When orthorhombic tantalum cobalt boride (TaCo$_{2}$B$_{4}$) (space group Immm) is calculated with MS-B86bl, the density of states within about 0.2 eV of the Fermi level is 0.246 states/eV per atom.
We ran SOGGA11 on trigonal MoHfSi$_{2}$C$_{4}$ (space group P3m1) (biaxially strained by -2% in the (0001) plane) (remark: doubtful: the average over energy may be far from the value at the Fermi level itself, and can even change the other way) and found that its density of states within about 0.2 eV of the Fermi level is 0.418 states/eV per atom.
When Pd2Si3 (space group P63/mmc) (-1.2% uniaxial strain along [0001]) is calculated with PBEsol, the density of states within about 0.2 eV of the Fermi level is 0.271 states/eV per atom, the energy relative to the unstrained cell is 1.495 meV/atom and the uniaxial stress, positive in tension is -2.604 GPa.
We ran BEEF-vdW on tetragonal intermetallic Zr$_{8}$V (space group I4/mmm) (remark: not the ground state; doubtful) and found that its density of states within about 0.2 eV of the Fermi level is 1.656 states/eV per atom.